DFT results

crystal; symmetry; functional; result
Ga₅InP₆; Pmm2, no. 25; GFN1-xTB (tight binding); "volume of the unit cell 274.7 Å³; number of formula units Z 1; volume per atom 22.89 Å³"
BiSe₂; C2/m, no. 12; vdW-DF-cx; unit cell volume (24 atoms) 643.9 Å³
I₆Rb₂Te; Fm3̄m, no. 225; MACE-MPA-0 (machine-learned potential); "unit-cell volume 1707 Å³; number of formula units Z 4"
CaNb2O6; R3; DFT-PBEsol; unit cell volume (hexagonal axes, Z = 9) 1028 Å³
SrCaLa2Pt8; C2/m; HISS; "unit cell volume 546.4 Å³; number of atoms in the cell 24"
CsFeO₈S₂; P3̄, no. 147; r2SCAN+U; unit cell volume (12 atoms) 184.4 Å³
B₂InN₄Sc; P4/mmm, no. 123; SCAN+rVV10; "volume of the unit cell 76.70 Å³; number of formula units Z 1"
ZnAl2Se4; Pm; HSEsol; "unit-cell volume (7 atoms) 165.5 Å³; volume per atom 23.64 Å³"
FeIr₉Zr₂; P4/mmm, no. 123; DFT-r2SCAN; "volume of the conventional unit cell 179.3 Å³; number of formula units Z 1"
CLaNi; P1̄, no. 2; DFT-r2SCAN; "unit-cell volume (6 atoms) 105.8 Å³; volume per atom 17.64 Å³"
PdSnS; Pca21; rev-vdW-DF2; cell volume V (12 atoms) 235.7 Å³
C14H24Ge2; C2/m; rVV10; "unit cell volume (Z = 2) 768.5 Å³; volume per atom 9.606 Å³"
AlGa3S4F4; P3m1; r2SCAN+D3(BJ); "unit-cell volume 229.0 Å³; number of formula units Z 1"
CuFeMnO₄; Imma, no. 74; r2SCAN+U; "unit cell volume (Z = 4) 293.7 Å³; volume per atom 10.49 Å³"
BaHf₃O₆; P4/mmm, no. 123; DFT-PBEsol; "unit cell volume (10 atoms) 135.7 Å³; volume per atom 13.57 Å³"
CdO₃Sn; C2/m, no. 12; SevenNet-0 (machine-learned potential); "volume of the unit cell (20 atoms) 291.3 Å³; volume per atom 14.56 Å³"